Calculated properties

With HSEsol, we obtain for MgCoF6 [R-3, rhombohedral] a unit cell volume (hexagonal axes) of 303.6 Å³, a number of atoms in the cell of 24 and a volume per atom of 12.65 Å³.

Calculations on pyrochlore Y2Hf2O7 [Fd-3m, cubic] with r2SCAN yield a unit cell volume of 1143 Å³, a number of formula units Z of 8 and a volume per atom of 12.99 Å³.

Calculations on Sb4S3Se2Te [P3m1] with rev-vdW-DF2 yield a unit cell volume (10 atoms) of 272.5 Å³ and a volume per atom of 27.25 Å³.

With BEEF-vdW, we obtain for Ti3Pd [Pm-3n] a cell volume V (8 atoms) of 130.6 Å³.